Calculated properties

[r2SCAN+D3(BJ)] benzene (space group Pbca, orthorhombic): cell volume (Z = 4) = 444.5 Å³, volume per atom = 9.261 Å³
[HSE06 hybrid DFT] Mn5P2Te2 (space group P-3m1): cell volume = 186.9 Å³, number of atoms in the cell = 9
[DFT (PBE)] CaCd₃ (space group Pm3̄m, cubic): cell volume (4 atoms) = 102.0 Å³, volume per atom = 25.50 Å³
[DFT-LDA] WMoCSi (space group P3m1, trigonal): cell volume (4 atoms) = 48.51 Å³
[r2SCAN meta-GGA] Sc₄Au₃Ge (space group R3̄m, rhombohedral): cell volume (hexagonal axes) = 463.9 Å³, number of atoms in the cell = 24
[HSE06 hybrid DFT] Tl₂AsF₅ (space group I4mm, tetragonal): cell volume (16 atoms) = 335.8 Å³
[r2SCAN meta-GGA] NbVP₂S₆ (space group C2, monoclinic): cell volume = 412.8 Å³, number of atoms in the cell = 20
[DFT (PBEsol)] CdMg₃O₄ (space group Pm, monoclinic): cell volume = 103.2 Å³, number of formula units Z = 1
[r2SCAN+rVV10] Sc₄SiBr₆ (space group Pbam, orthorhombic): cell volume = 625.0 Å³, number of formula units Z = 2
[r2SCAN meta-GGA] scandia (space group C2/m, monoclinic): cell volume = 240.6 Å³, number of formula units Z = 4, volume per atom = 12.03 Å³
[DFT (PBEsol)] SrPd₂Al₃ (space group P6/mmm, hexagonal): cell volume = 111.1 Å³, number of atoms in the cell = 6
[DFT (PBEsol)] Co₃RhCu₄Al₈ (space group Imm2, orthorhombic): cell volume = 396.8 Å³, number of formula units Z = 2, volume per atom = 12.40 Å³
[PET-MAD-S 1.6 (machine-learned potential)] ZrTa₂MoC₃ (space group Cm, monoclinic): cell volume = 174.3 Å³, number of atoms in the cell = 14
[r2SCAN meta-GGA] NaAcPb₂S₄ (space group I4/mmm, tetragonal): cell volume = 429.3 Å³, number of formula units Z = 2
[r2SCAN meta-GGA] ordered In₀.₅Al₀.₅N (space group Pna2₁, orthorhombic): cell volume = 203.7 Å³, number of atoms in the cell = 16
[DFT (PBEsol)] Ba₂SrFe₃O₉ (space group P3̄m1, trigonal): cell volume = 171.6 Å³, number of atoms in the cell = 15, volume per atom = 11.44 Å³